Computed values

At the HSE06, with the vacuum from r²SCAN level, the Ba$_{2}$SrGe$_{2}$O$_{7}$ (001) surface [No. 139] shows a HSE06 E$_{vac}$ − E$_{VBM}$ at the most stable surface of 3.75 eV and a surface electron affinity (EA) from the HSE06 hybrid functional of 0.58 eV.